DFT results

[r2SCAN] Nd1 Ru2 Si2 (I4/mmm): density of states at the Fermi level = 0.41 per eV per atom
[r2SCAN] O5 Sc5 Si1 (C2/m): density of states at the Fermi level = 0.18 per eV per atom
[r2SCAN] Al2 Co1 Sc1 (Pnma): density of states at the Fermi level = 0.32 per eV per atom
[r2SCAN] Ba6 Pt1 Sr2 (Fm3̄m): density of states at the Fermi level = 0.84 per eV per atom
[r2SCAN] Co1 Cu1 Sc6 (I4/mmm): density of states at the Fermi level = 0.88 per eV per atom
[r2SCAN] Rh2 Sr3 (Cmmm): density of states at the Fermi level = 0.61 per eV per atom
[r2SCAN] B6 Cr1 Zr2 (P6/mmm): density of states at the Fermi level = 0.15 per eV per atom
[r2SCAN+U+rVV10] Cu1 I4 Mn1 (I4̄): density of states at the Fermi level = 0.63 per eV per atom
[r2SCAN] Ag3 La1 Sr1 (Cmcm): density of states at the Fermi level = 0.55 per eV per atom
[r2SCAN] C4 Nb6 Ni1 (Cmcm): density of states at the Fermi level = 0.47 per eV per atom
[r2SCAN] Cu4 Pd1 Yb1 (F4̄3m): density of states at the Fermi level = 0.46 per eV per atom
[r2SCAN] Ca2 N1 Zn1 (Cmcm): density of states at the Fermi level = 0.35 per eV per atom
[r2SCAN] Ag1 Se6 Ti3 (R3̄): density of states at the Fermi level = 0.45 per eV per atom
[r2SCAN+rVV10] In1 S8 Zr4 (R3̄m): density of states at the Fermi level = 0.30 per eV per atom
[r2SCAN] Ca3 Pd2 Rh1 (Cmmm): density of states at the Fermi level = 0.37 per eV per atom
[r2SCAN] As1 Au1 Cu2 Se4 (I4̄2m): density of states at the Fermi level = 0.15 per eV per atom
[r2SCAN] Cu4 Ni2 Y3 (C2/m): density of states at the Fermi level = 0.69 per eV per atom
[r2SCAN] Mn3Fe (Cmcm): density of states at the Fermi level = 0.63 per eV per atom
[r2SCAN] MgCuGa5 (P4/mmm): density of states at the Fermi level = 0.32 per eV per atom
[r2SCAN] C1 O1 Sn2 Ti4 (P3̄m1): density of states at the Fermi level = 0.60 per eV per atom
[r2SCAN] Al1 Au4 Mg3 (P4/mmm): density of states at the Fermi level = 0.26 per eV per atom
[r2SCAN] N3 O1 Y4 (Pm3̄m): density of states at the Fermi level = 0.15 per eV per atom
[r2SCAN] Ca1 Cd1 Pd1 (Pnma): density of states at the Fermi level = 0.40 per eV per atom
[r2SCAN] Au4 La1 Zn2 (I4/mmm): density of states at the Fermi level = 0.41 per eV per atom